Recoil-free γ-ray resonance absorption by osmium-189 in OsGe2 (osmium digermanide) (#12) was studied in DFT (r2SCAN), where its isomer shift against a source of ¹⁸⁹Ir (Os) equals 0.76 mm/s.